compound & space group & theory & 450 nm reflectance [%] & 550 nm reflectance [%] & 633 nm reflectance [%] & 650 nm reflectance [%] \\
\hline
Sr2Rh3PtSn4 & P-4m2 & r²SCAN & 45 & 54 & 59 & 61 \\
NiCuSn2 & P-3m1 & r²SCAN & 63 & 63 & 60 & 61 \\
Sr2YAu4Ga3 & P-4m2 & r²SCAN & 61 & 63 & 63 & 64 \\
Nb15Ru & Pm-3m & r²SCAN & 59 & 61 & 61 & 60 \\
CaIr2Ga5 & Immm & r²SCAN & 54 & 53 & 52 & 53 \\
Li2SbSe3 & C2/m & r²SCAN & 32 & 23 & 27 & 28 \\
Y3Sc & P6_3/mmc & r²SCAN & 57 & 53 & 54 & 53 \\
Sr2Zn5Sn3 & P4mm & r²SCAN & 54 & 57 & 55 & 54 \\
LaYSn6 & P4/mmm & r²SCAN & 69 & 72 & 72 & 72 \\
CaMg8Al4 & I4/mmm & r²SCAN & 80 & 79 & 79 & 79 \\
NbCoRhIn & F-43m & r²SCAN & 55 & 58 & 56 & 55 \\
TmPd2Ge & Pnma & r²SCAN & 48 & 53 & 54 & 53 \\
CaAgZnGe2 & I-4m2 & r²SCAN & 51 & 44 & 43 & 43 \\
LaAc3N4 & Cmmm & r²SCAN & 21 & 21 & 22 & 22 \\
Sc2AgSi3 & Fmmm & r²SCAN & 49 & 51 & 53 & 53 \\
Ba2Zn4In3Ga & P-4m2 & r²SCAN & 54 & 54 & 55 & 55 \\
Ca2Pd5Au2In & P4/mbm & r²SCAN & 51 & 51 & 51 & 51 \\
Hf4NiAuP2 & Pm & r²SCAN & 42 & 41 & 44 & 44 \\
Zr3Zn11 & Immm & r²SCAN & 43 & 48 & 53 & 54 \\
La2Pd9Ag & P4/mmm & r²SCAN & 49 & 46 & 46 & 46 \\
Y2VMoSi2C & Cm & r²SCAN & 46 & 49 & 52 & 51 \\
RhGeTe4 & C2/m & r2SCAN+rVV10 & 61 & 62 & 61 & 62 \\
BaZn2In & R3m & r²SCAN & 49 & 37 & 56 & 58 \\
ZnInGa & C2/m & r²SCAN & 85 & 84 & 83 & 83 \\
Ni5GeSb & P4/mmm & r²SCAN & 42 & 56 & 58 & 58 \\
Ca3In4Ge2 & P-62m & r²SCAN & 60 & 61 & 60 & 59 \\
Zr2Fe5B4 & Fmmm & r²SCAN & 50 & 50 & 53 & 53 \\
VMnSb & F-43m & r²SCAN & 44 & 38 & 43 & 44 \\
Ba2Pt6SiSb & C2/m & r²SCAN & 52 & 54 & 54 & 54 \\
Zr2NbGe2 & P4/mbm & r²SCAN & 45 & 45 & 48 & 49 \\
LaMgCdGe2 & I-4m2 & r²SCAN & 49 & 56 & 57 & 56 \\
Nb3Mo3B4 & Amm2 & r²SCAN & 54 & 55 & 54 & 54 \\